Computed values

Compound; Symmetry; Method; Result
germanium; Pm-3n, no. 223; MACE-MPA-0 (machine-learned potential); "unit-cell volume 159.5 Å³; number of atoms in the cell 8; volume per atom 19.94 Å³"
GaIn7P8; F-43m, no. 216; r²SCAN+rVV10; "unit-cell volume 1586 Å³; number of formula units Z 4"
Hg6Cd2Sr; Immm, no. 71; DFT (r2SCAN); "unit-cell volume (Z = 2) 467.1 Å³; volume per atom 25.95 Å³"
Co13Y3B2; P6/mmm, no. 191; DFT (PBE); unit-cell volume (18 atoms) 230.6 Å³
Ca2ZnGe2O7; P-421m; DFT (r2SCAN); unit-cell volume (Z = 2) 326.6 Å³
Ga2Al3As2Sb3; Cm; PET-OMAD-S (machine-learned potential); unit-cell volume (20 atoms) 526.9 Å³
Fe2MnSi3; Cmmm, no. 65; r²SCAN+rVV10; unit-cell volume (12 atoms) 157.6 Å³
CdAl7Ir2Ba2; P2/m, no. 10; hybrid DFT (HSE06); unit-cell volume (12 atoms) 265.2 Å³
SnCd4Te5; R-3m, no. 166; SOGGA; "unit-cell volume (hexagonal axes) 818.0 Å³; number of atoms in the cell 30; volume per atom 27.27 Å³"
La12Ru2Cu2Ag3; Immm; DFT (r2SCAN); unit-cell volume (Z = 2) 1123 Å³
scheelite-type YAsO4; I41/a; DFT (r2SCAN); "unit-cell volume 280.8 Å³; number of formula units Z 4; volume per atom 11.70 Å³"
CoNiO2; P4/mmm, no. 123; DFT (r2SCAN); "unit-cell volume 37.00 Å³; number of formula units Z 1"
ScAu2Ga; Fm-3m; DFT (r2SCAN); "unit-cell volume (Z = 4) 283.1 Å³; volume per atom 17.69 Å³"
hexagonal strontium nickelate; P63/mmc, no. 194; r²SCAN+rVV10; "unit-cell volume (10 atoms) 116.9 Å³; volume per atom 11.69 Å³"
Pt2BaRa3; P3m1, no. 156; DFT (r2SCAN); unit-cell volume (Z = 1) 291.8 Å³
InAlB2O6; R32, no. 155; DFT (r2SCAN); "unit-cell volume (hexagonal axes) 549.6 Å³; number of atoms in the cell 60"